{"compound": "Ag₂Pb₃Bi₇Cu₃S₁₆", "space_group": "P2₁/m", "method": "DFT-r2SCAN", "theoretical band-gap energy [eV]": 0.51}
{"compound": "CaZnAs (calcium zinc arsenide)", "space_group": "C2/m", "system": "(100) surface, 9.8 Å film", "method": "DFT-HSE06", "theoretical band-gap energy [eV]": 0.00}
{"compound": "Hf₂ZrVMn₂Si₄", "space_group": "Cm", "system": "+2.4% uniaxial strain along [010], other dimensions held", "method": "HISS+SOC", "theoretical band-gap energy [eV]": 0.00}
{"compound": "ZnBeSe₂ (zinc beryllium selenide)", "space_group": "I4̄2d", "method": "B3LYP", "theoretical band-gap energy [eV]": 3.72}
{"compound": "K₂GaSbBr₆", "space_group": "R3", "method": "r2SCAN+rVV10", "theoretical band-gap energy [eV]": 1.07}
{"compound": "Mg2NbPd3", "space_group": "P4/mmm", "system": "+2% biaxial strain in the (100) plane", "method": "DFT-PBEsol", "theoretical band-gap energy [eV]": 0.00}
{"compound": "In2Zn2O5", "space_group": "P-3m1", "method": "TM", "theoretical band-gap energy [eV]": 1.08, "expt.": "In2Zn2O5 (phase not stated): band gap 2.9 eV (3.6e+20 carriers per cm³)"}
{"compound": "CuPt-ordered In₀.₅Al₀.₅P", "space_group": "R3m", "system": "at 6 GPa", "method": "DFT-HSE06", "theoretical band-gap energy [eV]": 1.91, "expt.": "In0.5Al0.5P (alloy, F-43m): smallest direct gap 2.61 eV (film, 6e+17 carriers per cm³, p-type cladding layer in laser structure, photoreflectance)"}